NaV2O4 [C2/c] / r²SCAN / cohesion energy 5.62 eV per atom
kesterite Cu2ZnSnS4 / r²SCAN / cohesion energy 3.60 eV per atom
scheelite-type SrMoO4 [I41/a], on the r2SCAN structure / AFQMC / cohesion energy 5.87 eV per atom
B1 ZrN / r²SCAN / cohesion energy 7.17 eV per atom; vs experiment: cohesive energy 7.51 eV per atom (cubic, atomization energy from thermochemical data at 298 K)